LaGaSe₂ (P2₁, monoclinic), at a pressure of 1 GPa | HISS+SOC | calculated lowest direct bandgap: 1.512 eV
TeSe₃O (P1, triclinic) | r2SCAN+rVV10 | elastic constant C11: 20.3 GPa | elastic constant C12: 5.7 GPa | elastic constant C13: 6.1 GPa | elastic constant C22: 20.9 GPa | elastic constant C23: 13.5 GPa | elastic constant C33: 16.5 GPa
Sr₈AuP₅ (I4̄, tetragonal) | r2SCAN+rVV10 | calculated E_g^dir: 1.39 eV | calculated SOC-corrected band gap: 1.05 eV
Zr₂Fe₃Si (P6₃/mmc, hexagonal) | DFT (r2SCAN) | CIELAB lightness L*: 80 | a* coordinate in CIELAB color space: 1 | color parameter b*: 2 | C*: 3
Rh₃Ni₃Cu₂Al₈ (P4/mmm, tetragonal), neutral antisite Cu on the Rh sublattice (site 1 of 3), 32-atom simulation cell | HSEsol | density of states N(E) averaged over approximately E_F ± 0.4 eV: 0.240 states/eV per atom
Cs2PdH4 (P42/mnm), (101) surface, ending in Cs over 2 H, from the bulk band edges | hybrid DFT (HSE06) | E_vac − E_CBM: 0.5 eV
Y₆RhS₅ (C2/m, monoclinic) | DFT (r2SCAN) | ρλ along the worst axis: 32.2 ×10⁻¹⁶ Ω m²
In2PbF4 (I4/mmm), sheet, 2 layers | DFT (LDA) | calculated energy gap: 1.1 eV
Sr₃Ca₃SnS₈ (R3̄m, rhombohedral) | DD-r2SCANH+SOC | calculated energy gap: 2.8 eV
La₃Y₂ScO₉ (P3m1, trigonal) | DFT-PBEsol (remark: doubtful) | effective mass of electrons: 2.15 mₑ
Sc₃Hf₃NbN₈ (R3̄m, rhombohedral) | DFT (r2SCAN) | unscreened free-carrier plasma energy ħω_p: 4.65 eV | ħω of the lowest plasmon: 1.73 eV | spectral width of the transmission window above the plasmon: 0.69 eV | percentage of solar radiation absorbed by an opaque slab: 55 % | T_vis of a 10 nm film: 84 % | bandwidth of hyperbolic dispersion: 0.00 eV
CaGa₂Te₄ (Cccm, orthorhombic) | DFT (r2SCAN) | cell volume per atom: 32 Å³ per atom
4H-SnSe2 (P63mc), at 600 K | r2SCAN+rVV10 | median group velocity of heat-carrying phonons along the direction of lowest thermal conductivity: 1.2 km s⁻¹ | median lifetime of heat-carrying phonons along the direction of lowest thermal conductivity: 35 ps
D022 tantalum trialuminide | HSE06 + spin-orbit coupling | intrinsic electrical conductivity in the a direction divided by the relaxation time at 300 K: 59 ×10¹⁸ per Ω m s | intrinsic electrical conductivity in the a direction divided by the relaxation time at 600 K: 64 ×10¹⁸ per Ω m s | intrinsic electrical conductivity in the a direction divided by the relaxation time at 900 K: 69 ×10¹⁸ per Ω m s | ratio of c-axis electrical conductivity to relaxation time at 300 K without doping: 35 ×10¹⁸ per Ω m s | ratio of c-axis electrical conductivity to relaxation time at 600 K without doping: 46 ×10¹⁸ per Ω m s | ratio of c-axis electrical conductivity to relaxation time at 900 K without doping: 58 ×10¹⁸ per Ω m s
Ge₄₆As₁₁Se₃₁S₁₂ glass | r2SCAN+rVV10 (remark: a learned potential made the glass) | electronic dielectric constant: 11.6 | static dielectric constant: 20.5
Na₃IrB (P4/nmm, tetragonal) | DFT (r2SCAN) | width of the photon-energy interval showing hyperbolic behaviour: 0.00 eV | chroma C*: 22 | CIE L*: 78 | a*: 2 | yellowness (b*): 22 | lowest principal plasma energy: 1.37 eV
NiCr₂Se₄ (C2/m, monoclinic) | DFT (r2SCAN) | main component V_zz of the EFG tensor at Ni: 1.74 ×10²¹ V/m² | quadrupole asymmetry parameter for nickel: 0.76 | Ni quadrupolar coupling magnitude: 6.81 MHz | highest nuclear quadrupole resonance frequency of nickel: 3.72 MHz | main component V_zz of the EFG tensor at Cr: -0.89 ×10²¹ V/m² | quadrupole asymmetry parameter for chromium: 0.09
Ni₆GeSb (P4/mmm, tetragonal) | DFT (r2SCAN) | elastic shear modulus: 86.1 GPa | E: 226 GPa | ν: 0.31 | mass density: 9.62 g/cm3 | bulk modulus: 200 GPa | Ranganathan–Ostoja-Starzewski anisotropy index: 0.12
SrAl2S4 (I422) | DFT (r2SCAN) | m_e* (DOS): 1.6 mₑ | effective density of states at the conduction band edge at 300 K: 4.9e+19 per cm³ | CB1–CB2 separation: 0.24 eV | effective mass of a hole (m*_h): 1.4 mₑ | hole density-of-states effective mass: 1.7 mₑ | hole effective density of states (Nv) at 300 K: 5.5e+19 per cm³
Sc2InAuO6 (P-1) | DFT-PBEsol | transverse elastic wave velocity in the polycrystal: 3.146 km s⁻¹ | Θ_D (elastic): 462.8 K
ScZr₂Cu (I4/mmm, tetragonal) | DFT (r2SCAN) | elastic constant C11: 139 GPa | elastic constant C12: 69.2 GPa | elastic constant C13: 73.9 GPa | elastic constant C33: 119 GPa | elastic constant C44: 59.4 GPa | elastic constant C66: 55.7 GPa
La₂Ni₃ZnSi₄ (P4̄m2, tetragonal) | DFT (r2SCAN) | elastic constant C11: 224 GPa | elastic constant C12: 54.5 GPa | elastic constant C13: 89.1 GPa | elastic constant C33: 191 GPa | elastic constant C44: 93.2 GPa | elastic constant C66: 53.6 GPa
TiRh₇ (Fm3̄m, cubic) | DFT-PBEsol | softest optical mode frequency at q = 0 (negative if unstable): 123.0 1/cm
Zn4Ta2O9 (Pbcn) | DFT (r2SCAN) | energy offset between the first and second valence bands: 0.02 eV
Ti4NbC4 (I4/m), (110) surface, ending in half a plane of Nb over TiC | DFT (r2SCAN) | direction-averaged surface stress (tensile positive): 1.2 N/m
As₂Se₂S (C2/m, monoclinic), positive charge carriers (holes) | r2SCAN + spin-orbit coupling (remark: The undoped crystal's own electrons and holes change the coefficient by 10 μV/K or more up to 10¹⁹ per cm³ at 900 K, and the second set's often at heavier doping and lower temperature too. Those values hang on the gap, and on giving electrons and holes the same relaxation time. r2SCAN usually makes a gap too narrow. HSE06 gives these bands a gap of 1.18 eV) | absolute Seebeck coefficient S(T = 900 K) at doping level N = 1e+18 cm⁻³: 168 uV/K | absolute Seebeck coefficient S(T = 900 K) at doping level N = 1e+19 cm⁻³: 504 uV/K | absolute Seebeck coefficient S(T = 900 K) at doping level N = 1e+20 cm⁻³: 321 uV/K | absolute Seebeck coefficient S(T = 900 K) at doping level N = 1e+21 cm⁻³: 142 uV/K
amorphous Al95Ta5 oxide | r2SCAN+rVV10 (remark: a learned potential made the glass; this method failed its lab check; its conductivities tend to be low) | AF thermal conductivity at 600 K: 1.74 W m⁻¹ K⁻¹
wurtzite-stannite Cu₂MgSiSe₄, at a temperature of 300 K | DFT (r2SCAN) | phonon thermal conductivity along the a axis: 3.7 W m⁻¹ K⁻¹ | lattice thermal conductivity along [010]: 3.1 W m⁻¹ K⁻¹ | c-axis phonon thermal conductivity k_ph: 3.6 W m⁻¹ K⁻¹
Tl2Sr(SeO4)2 (R-3m) | DFT (r2SCAN) | cell volume per atom: 16 Å³ per atom
HfVF₆ (Fm3̄m, cubic) | r2SCAN+U | main component V_zz of the EFG tensor at Hf: -0.019 ×10²¹ V/m² | quadrupole asymmetry parameter for hafnium: 0.00 | Hf quadrupolar coupling magnitude: 1.52 MHz | highest nuclear quadrupole resonance frequency of hafnium: 0.327 MHz | main component V_zz of the EFG tensor at V: 0.008 ×10²¹ V/m² | quadrupole asymmetry parameter for vanadium: 0.00
CuV2O5 (Pmmn) | r2SCAN+U | mass density: 3.73 g/cm3 | ΔE vs. competing phases: 35 meV/atom
TaNi₃ (100) [Pmmn]/HgCdO₂ (111̄) [C2/m] junction | r2SCAN+rVV10 | shortest nearest-neighbour distance across the interface: 1.82 angstrom | dipole-induced potential shift at the interface: 0.72 eV